LiScPd2 (P4/mmm) by DFT (r2SCAN) -> unscreened intraband plasma energy 5.11 eV, unscreened plasma energy (minimum over polarisation directions) 4.79 eV, lowest plasmon energy 9.36 eV, plasmonic FOM (−Re ε/Im ε) at 633 nm 0.37, solar absorptance of an opaque sample 38 %, fraction of daylight transmitted by a 10-nm-thick film 33 %